Computed values

r2SCAN meta-GGA run on La6Ge3N2 (space group I4/mmm, no. 139) finished: cell volume = 599.9 Å³, number of atoms in the cell = 22
r2SCAN meta-GGA run on delafossite CuInO2 (space group R-3m, no. 166) finished: cell volume (hexagonal axes, Z = 3) = 165.1 Å³, volume per atom = 13.76 Å³
WC run on BaPdGa (space group P-6m2, no. 187) finished: cell volume V = 78.91 Å³, number of atoms in the cell = 3
r2SCAN meta-GGA run on ZrIrSn (space group P-62m, no. 189) finished: volume of the conventional unit cell (9 atoms) = 173.5 Å³
r2SCAN meta-GGA run on TaNi2Si2 (space group I4/mmm, no. 139) finished: cell volume (Z = 2) = 126.5 Å³
r²SCAN+D4 run on C10H6Br2N4 (space group P-1, no. 2) finished: unit-cell volume (Z = 2) = 540.1 Å³, volume per atom = 12.27 Å³
SevenNet-l3i5 (machine-learned potential) run on Hf2N (space group P42/mnm) finished: volume of the conventional unit cell = 93.16 Å³, number of formula units Z = 2
vdW-DF3-opt2 run on KAs4O6Cl (space group Fmm2, no. 42) finished: cell volume = 1057 Å³, number of formula units Z = 4, volume per atom = 22.02 Å³
r²SCAN+D3(BJ) run on Y2Au2Bi (space group P4/mbm, no. 127) finished: volume of the unit cell = 240.3 Å³, number of atoms in the cell = 10
DFT (PBEsol) run on YTi2NbO8 (space group I-4, no. 82) finished: conventional cell volume (Z = 2) = 257.9 Å³
r2SCAN meta-GGA run on Y7CdGa16 (space group P6/mmm) finished: cell volume = 499.9 Å³, number of formula units Z = 1, volume per atom = 20.83 Å³
MACE-MPA-0 (machine-learned potential) run on SiGe (space group Cm, no. 8) finished: cell volume V = 260.9 Å³, number of formula units Z = 6
r2SCAN meta-GGA run on MnTe (space group P42/mnm) (remark: not the ground state) finished: unit-cell volume (8 atoms) = 271.2 Å³
PET-MAD-S 1.6 (machine-learned potential) run on Ba2AuIn3 (space group Cm, no. 8) finished: volume of the conventional unit cell (12 atoms) = 368.0 Å³
DFT (PBEsol) run on In3GaP2Sb2 (space group Pm, no. 6) finished: cell volume V = 227.5 Å³, number of formula units Z = 1
DFT-LDA run on chalcopyrite ZnGeAs2 finished: unit cell volume = 357.6 Å³, number of atoms in the cell = 16